compound & space group & functional & result \\
\hline
AlPb & C2/m & EAM (force field) & cell volume (8 atoms) 196.2 Å³ \\
W$_4$Rh & I4/m, #87 & GGA-PBEsol & cell volume (Z = 2) 153.9 Å³ \\
GaSbSe$_2$Te & R3m, #160 & MACE-MPA-0+D3(BJ) (machine-learned potential) & cell volume (hexagonal axes) 378.7 Å³; number of atoms in the cell 15 \\
cinnabar-type cadmium(II) telluride & - & GGA-PBE & cell volume (6 atoms) 193.7 Å³ \\
Zr$_3$RhFe$_2$Al$_3$ & P$\bar{6}$2m, #189 & optPBE-vdW & cell volume (Z = 1) 147.8 Å³; volume per atom 16.42 Å³ \\
Cs$_2$RbCa$_2$VMo$_2$O$_{12}$ & C2/c, #15 & r²SCAN & cell volume (Z = 4) 1461 Å³ \\
Li2SrZn & R3m & rev-vdW-DF2 & cell volume (hexagonal axes, Z = 3) 310.0 Å³ \\
Sb2STe2 & R3m & PET-OMat-S+D3(BJ) (machine-learned potential) & cell volume (hexagonal axes, Z = 3) 435.2 Å³ \\